Calculated properties

According to HSE06 with spin–orbit coupling, hole-type charge carriers in tetragonal AgCuCdSiSe<sub>4</sub> (I-4, #82) has a thermoelectric power (TEP) at 900 K with doping of 1e+18 per cubic centimetre of 740 uV/K, a thermoelectric power (TEP) at 900 K with doping of 1e+19 per cubic centimetre of 543 uV/K, a thermoelectric power (TEP) at 900 K with doping of 1e+20 per cubic centimetre of 349 uV/K and a thermoelectric power (TEP) at 900 K with doping of 1e+21 per cubic centimetre of 177 uV/K.
At the r²SCAN with spin–orbit coupling level, hole-type charge carriers in rhombohedral Cs<sub>2</sub>NaGaF<sub>6</sub> (R-3m, #166) (remark: The holes are so heavy that they may hop rather than move in bands, which the calculation assumes) shows a thermoelectric power (TEP) at 900 K with doping of 1e+18 per cubic centimetre of 943 uV/K, a thermoelectric power (TEP) at 900 K with doping of 1e+19 per cubic centimetre of 745 uV/K, a thermoelectric power (TEP) at 900 K with doping of 1e+20 per cubic centimetre of 547 uV/K and a thermoelectric power (TEP) at 900 K with doping of 1e+21 per cubic centimetre of 349 uV/K.
At the r²SCAN with spin–orbit coupling level, holes in C8H8Cl2N4Zn (Ccce) shows a thermoelectric power (TEP) at 900 K with doping of 1e+18 per cubic centimetre of 762 uV/K, a thermoelectric power (TEP) at 900 K with doping of 1e+19 per cubic centimetre of 564 uV/K, a thermoelectric power (TEP) at 900 K with doping of 1e+20 per cubic centimetre of 366 uV/K and a thermoelectric power (TEP) at 900 K with doping of 1e+21 per cubic centimetre of 166 uV/K.
According to r²SCAN with spin–orbit coupling, n-type carriers in trigonal LaScTeO<sub>6</sub> (P-31c, #163) has a thermoelectric power (TEP) at 900 K with doping of 1e+18 per cubic centimetre of -772 uV/K, a thermoelectric power (TEP) at 900 K with doping of 1e+19 per cubic centimetre of -574 uV/K, a thermoelectric power (TEP) at 900 K with doping of 1e+20 per cubic centimetre of -378 uV/K and a thermoelectric power (TEP) at 900 K with doping of 1e+21 per cubic centimetre of -193 uV/K.
At the HSE06 with spin–orbit coupling level, n-type carriers in tetragonal Ca<sub>3</sub>MgSe<sub>4</sub> (P4/mmm, #123) shows a thermoelectric power (TEP) at 900 K with doping of 1e+18 per cubic centimetre of -593 uV/K, a thermoelectric power (TEP) at 900 K with doping of 1e+19 per cubic centimetre of -396 uV/K, a thermoelectric power (TEP) at 900 K with doping of 1e+20 per cubic centimetre of -213 uV/K and a thermoelectric power (TEP) at 900 K with doping of 1e+21 per cubic centimetre of -95 uV/K.
According to r²SCAN with spin–orbit coupling, hole-type charge carriers in tetragonal SnGeO<sub>4</sub> (I4<sub>1</sub>md, #109) has a thermoelectric power (TEP) at 900 K with doping of 1e+18 per cubic centimetre of 698 uV/K, a thermoelectric power (TEP) at 900 K with doping of 1e+19 per cubic centimetre of 500 uV/K, a thermoelectric power (TEP) at 900 K with doping of 1e+20 per cubic centimetre of 305 uV/K and a thermoelectric power (TEP) at 900 K with doping of 1e+21 per cubic centimetre of 136 uV/K.
According to HSE06 with spin–orbit coupling, n-type carriers in monoclinic LiYO<sub>2</sub> (P2<sub>1</sub>/c, #14) has a thermoelectric power (TEP) at 900 K with doping of 1e+18 per cubic centimetre of -546 uV/K, a thermoelectric power (TEP) at 900 K with doping of 1e+19 per cubic centimetre of -349 uV/K and a thermoelectric power (TEP) at 900 K with doping of 1e+20 per cubic centimetre of -166 uV/K.
According to HSE06 with spin–orbit coupling, hole-type charge carriers in monoclinic Mg<sub>3</sub>Se<sub>2</sub>S (Cc, #9) has a thermoelectric power (TEP) at 900 K with doping of 1e+18 per cubic centimetre of 771 uV/K, a thermoelectric power (TEP) at 900 K with doping of 1e+19 per cubic centimetre of 572 uV/K, a thermoelectric power (TEP) at 900 K with doping of 1e+20 per cubic centimetre of 375 uV/K and a thermoelectric power (TEP) at 900 K with doping of 1e+21 per cubic centimetre of 183 uV/K.